DFT results

compound  symmetry  theory  result
Ge9Sn  I-4  optPBE-vdW  unit-cell volume (20 atoms) 505.1 Å³
TaAgAl  I4mm  HSE03  unit-cell volume 100.2 Å³; number of atoms in the cell 6; volume per atom 16.70 Å³
tetragonal As4CZr4  I4/mmm, #139  PBEsol  unit-cell volume (Z = 2) 464.0 Å³; volume per atom 25.78 Å³
orthorhombic Cd4IrSr  Pmma, #51  PBEsol  unit-cell volume (Z = 2) 275.9 Å³